Calculated properties

When ZnVO3 (space group P-1) is calculated with r²SCAN+U, the ω_max is 808 1/cm, the highest longitudinal-optic mode frequency at the Brillouin zone centre is 808 1/cm, the DOS-weighted average phonon frequency ωav is 371 1/cm, the Debye temperature from the mean lattice vibrational frequency is 712 K, the maximum phonon gap width Δω_max is 0 1/cm and the vibrational energy at 0 K is 69.0 meV atom⁻¹.
We ran PET-MAD-S 1.6 (machine-learned potential) on the (110) surface of SiSn (space group I213) (10.1 Å film, hydrogen-capped) and found that its E_surf with the bulk solid and H₂ molecules as reference states is 0.442 J/m².